We ran r2SCAN+U on CsCoCl3·2H2O in Pcca, orthorhombic and found that its mean Cs on-site force constant is 25 N/m, its mean Co on-site force constant is 126 N/m, its mean O on-site force constant is 566 N/m, its mean H on-site force constant is 263 N/m and its mean Cl on-site force constant is 55 N/m.